1. CuCo6Y12 (Im-3, cubic): r²SCAN number of electrons outside the atoms per formula unit 1.49
2. Y5Ir2In (I4/mcm): r²SCAN number of electrons outside the atoms per formula unit 0.04
3. Al3AgSc12 (P4/mmm, tetragonal): r²SCAN number of electrons outside the atoms per formula unit 1.73
4. Sn4Sr12N3 (P4/mmm, tetragonal): r²SCAN number of electrons outside the atoms per formula unit 0.42
5. Be4IrCr (F-43m, cubic): r²SCAN number of electrons outside the atoms per formula unit 2.74
6. Sc4C2Sb (Cmcm): r²SCAN number of electrons outside the atoms per formula unit 0.06
7. Sc14ZrNb (Amm2): r²SCAN number of electrons outside the atoms per formula unit 0.78
8. ScY3 (Cmcm, orthorhombic): r²SCAN number of electrons outside the atoms per formula unit 0.19
9. Y2BC (C2/m, monoclinic): r²SCAN+rVV10 number of electrons outside the atoms per formula unit 0.11
10. Mg17YCa (R3m, rhombohedral): r²SCAN number of electrons outside the atoms per formula unit 12.82
11. AgSrBa3 (P21/m, monoclinic): r²SCAN number of electrons outside the atoms per formula unit 0.09
12. CuCo6La12 (Im-3, cubic): r²SCAN number of electrons outside the atoms per formula unit 0.58
13. ReRb6P4 (P63mc, hexagonal): r²SCAN+rVV10 number of electrons outside the atoms per formula unit 0.09
14. Al2Ni6Dy3 (Im-3m, cubic): r²SCAN number of electrons outside the atoms per formula unit 0.02
15. Pd3RhBa8 (C222, orthorhombic): r²SCAN number of electrons outside the atoms per formula unit 0.25